First-principles data

GaPt₂Mg₄Ge (P4̄m2, #115)
functional: r2SCAN, for the best-conducting or the mean polarisation
remark: above a zero of ε1 at 0.92 eV that is too damped to count
lowest plasmon resonance energy (max-conductivity or avg. polarization): 15.20 eV

Pd₃Mg₃Li₃Si₂P (Imm2, #44)
functional: r2SCAN, for the best-conducting or the mean polarisation
remark: above a zero of ε1 at 1.71 eV that is too damped to count
lowest plasmon resonance energy (max-conductivity or avg. polarization): 16.08 eV

Ti₂ON (P4/mmm, #123)
functional: r2SCAN, for the best-conducting or the mean polarisation
lowest plasmon resonance energy (max-conductivity or avg. polarization): 3.75 eV